First-principles data

Calculations on CsHSO4 [P21/m] with DFT-r2SCAN yield a unit cell volume (Z = 2) of 226.5 Å³.
Calculations on Re2NiRa4O12 [R-3m] with r2SCAN+U yield a volume of the conventional unit cell (hexagonal axes, 57 atoms) of 827.1 Å³.
Calculations on Ta3ZrSi4Te4 [I4mm] with r2SCAN+D3(BJ) yield a cell volume V of 509.1 Å³, a number of atoms in the cell of 24 and a volume per atom of 21.21 Å³.
With PET-OMat-S (machine-learned potential), we obtain for NiTi3Te6 [R-3] a cell volume V (hexagonal axes, Z = 3) of 721.4 Å³.
With r2SCAN+rVV10, we obtain for BPH4 [Amm2] a volume of the conventional unit cell (Z = 2) of 119.9 Å³.
With r2SCAN+rVV10, we obtain for Ir2BiO7 [Pbcn] a volume of the conventional unit cell (40 atoms) of 484.4 Å³.
Calculations on cubic double perovskite TaYbBa2O6 with r2SCAN+D4 yield a cell volume (Z = 4) of 589.2 Å³.
With BEEF-vdW, we obtain for B3N2Sb [P3m1] a volume of the conventional unit cell of 62.25 Å³ and a number of formula units Z of 1.